Computed values

## NF$_{3}$ (space group R3c, #161)
BSE on r²SCAN results
linear dichroism at the F 1s absorption edge: 2.98 Mb
BSE core-exciton binding energy of the first F K-edge peak: 8.7 eV